Computed values

compound & space group & theory & result \\
\hline
orthorhombic SrLa$_{2}$O$_{4}$ & Cmcm, orthorhombic & r²SCAN & m*$_{h}$,∥c 0.84 m_0; a-axis hole effective mass 15 m_0; m*$_{h}$,b 18 m_0 \\
CsPuTe2 & R-3m & r2SCAN+rVV10 & hole effective mass in the ab plane 0.26 m_0; m*$_{h}$,∥c 2.6 m_0 \\
BeV2O6 & C2/c & r²SCAN & m*$_{h}$,b 3.1 m_0; hole mass m$_{h}$ at 24 degrees from [101] 4.8 m_0; hole mass m$_{h}$ at 15 degrees from [10$\bar{1}$] 18 m_0 \\
rhombohedral KCeO$_{2}$ & R$\bar{3}$m, rhombohedral & r2SCAN+U & hole effective mass in the ab plane 21 m_0 \\
Ba3SrTa2O9 & P63/m & r²SCAN & hole effective mass in the ab plane 9.5 m_0; m*$_{h}$,∥c 30 m_0 \\
Rb3Mg2NpSe6 & C2/m & r2SCAN+rVV10 & a-axis hole effective mass 3.0 m_0; m*$_{h}$,b 9.6 m_0 \\
monoclinic GdO$_{2}$ & C2/m, monoclinic & r²SCAN & m*$_{h}$,b 1.1 m_0; hole effective mass at 13° from the a* axis 1.6 m_0; hole effective mass at 13° from the c axis 3.7 m_0 \\
orthorhombic RaCoO$_{2}$Cl & Cmcm, orthorhombic & r2SCAN+U & m*$_{h}$,∥c 2.4 m_0; a-axis hole effective mass 13 m_0 \\
C16H16BrNO & P21 & r2SCAN+rVV10 & a-axis hole effective mass 1.6 m_0; m*$_{h}$,b 26 m_0 \\
ZnS2O7 & P-1 & r²SCAN & m$_{h}$* (20° from a) 3.0 m_0; hole mass m$_{h}$ at 12 degrees from [11$\bar{1}$] 6.0 m_0; hole mass m$_{h}$ at 19 degrees from [111] 16 m_0 \\
rhombohedral Sc$_{7}$Cl$_{12}$ & R3, rhombohedral & r²SCAN & hole effective mass in the ab plane 38 m_0; m*$_{h}$,∥c 28 m_0 \\
triclinic C$_{21}$H$_{40}$N$_{8}$O$_{11}$ & P1, triclinic & r2SCAN+rVV10 & a-axis hole effective mass 26 m_0 \\
orthorhombic Ag$_{5}$BiTe$_{4}$ & Pmmn, orthorhombic & r2SCAN+rVV10 & m*$_{h}$,b 0.056 m_0; m*$_{h}$,∥c 0.73 m_0; a-axis hole effective mass 17 m_0 \\
tetragonal Na$_{2}$BaTiO$_{4}$ & I$\bar{4}$2m, tetragonal & r²SCAN & hole effective mass in the ab plane 5.0 m_0; m*$_{h}$,∥c 3.5 m_0 \\
K3LaPr2Te6 & C2/m & r2SCAN+rVV10 & m*$_{h}$,b 0.48 m_0; a-axis hole effective mass 0.48 m_0; m$_{h}$* (⊥ ab plane) 2.1 m_0 \\
Rb2TaOF5 & I4mm & r²SCAN & hole effective mass in the ab plane 31 m_0 \\